Simulation summary

ordered HfS1.5Se0.5 (space group Cm) by rVV10 => cell volume (12 atoms) 343.1 Å³
Sr2Ga3Si4 (space group C2/m) by DFT-r2SCAN => unit cell volume (144 atoms) 3388 Å³, volume per atom 23.53 Å³